Calculated properties

| formula | space group | functional | remark | result |
|---|---|---|---|---|
| monoclinic H1 O2 Tb1 | #11 | r²SCAN | - | unit cell volume 89.60 Å³; number of atoms in the cell 8 |
| tetragonal Co1 Fe2 Mn1 Pt2 | #99 | MACE-MPA-0 (machine-learned potential) | - | unit cell volume 78.84 Å³; number of formula units Z 1 |
| orthorhombic Ba2 O5 Sc2 | #46 | r²SCAN | - | unit cell volume 587.2 Å³; number of formula units Z 4 |
| cubic Ag1 Hf1 Mg1 Tl1 | #216 | DFT-LDA | - | unit cell volume 308.8 Å³; number of atoms in the cell 16 |
| orthorhombic Mo1 Se1 Te3 W1 | #31 | rVV10 | - | unit cell volume 303.9 Å³; number of formula units Z 2 |
| FeNi8 | I4/mmm | r²SCAN | - | unit cell volume 191.2 Å³; number of formula units Z 2 |
| Cs2CuBrCl6 | I4/mmm | HSE | - | unit cell volume 652.3 Å³; number of formula units Z 2 |
| orthorhombic Cl4 Cs1 K2 Li1 | #65 | MACE-MPA-0 (machine-learned potential) | - | unit cell volume 491.2 Å³; number of formula units Z 2 |
| tetragonal Co3 Ta1 | #139 | EAM (force field) | - | unit cell volume (Z = 4) 197.7 Å³ |
| orthorhombic As1 Fe4 P1 | #74 | GGA-PBEsol | not the ground state; doubtful: it relaxed to a cell whose proportions differ from the given one's by over 8% | unit cell volume 275.2 Å³; number of formula units Z 4 |
| ScGaN2 | P3m1 | MACE-MPA-0 (machine-learned potential) | - | unit cell volume 52.36 Å³; number of formula units Z 1; volume per atom 13.09 Å³ |
| rhombohedral La7 Mo7 O30 | #148 | r2SCAN+U | - | unit cell volume (hexagonal axes) 1737 Å³; number of atoms in the cell 132 |
| hexagonal C3 Ga1 Nb4 | #194 | GGA-PBEsol | - | unit cell volume (16 atoms) 201.7 Å³ |
| monoclinic As2 O9 S2 | #14 | r2SCAN+D3(BJ)+SOC | - | unit cell volume (Z = 4) 718.1 Å³; volume per atom 13.81 Å³ |
| orthorhombic Au5 Cd1 | #65 | r²SCAN | - | unit cell volume 214.3 Å³; number of formula units Z 2 |
| Tl6WO12 | R-3 | HSE | - | unit cell volume (hexagonal axes, 57 atoms) 769.6 Å³; volume per atom 13.50 Å³ |
| orthorhombic Ag3 Cu1 In8 | #21 | MACE-MPA-0 (machine-learned potential) | - | unit cell volume 540.7 Å³; number of formula units Z 2; volume per atom 22.53 Å³ |
| BaCuAgVS4 | C2 | GGA-PBEsol | - | unit cell volume (16 atoms) 343.2 Å³ |
| cubic S8 Sc4 Si1 | #216 | r²SCAN | - | unit cell volume 1117 Å³; number of atoms in the cell 52 |
| body-centered cubic Ni | - | GGA-PBE | - | unit cell volume (2 atoms) 21.98 Å³; volume per atom 10.99 Å³ |
| tetragonal As4 Be1 Ge1 Mg1 Si1 | #82 | r²SCAN | - | unit cell volume (Z = 2) 346.7 Å³; volume per atom 21.67 Å³ |
| Sr2TiSnO6 | C2/m | SevenNet-l3i5 (machine-learned potential) | - | unit cell volume 259.9 Å³; number of formula units Z 2 |
| triclinic As1 Mo4 Se23 Ta8 | #1 | r2SCAN+rVV10 | - | unit cell volume (Z = 1) 775.8 Å³; volume per atom 21.55 Å³ |
| trigonal Se3 Sn1 Te3 Ti2 | #156 | rev-vdW-DF2 | - | unit cell volume (9 atoms) 234.8 Å³; volume per atom 26.09 Å³ |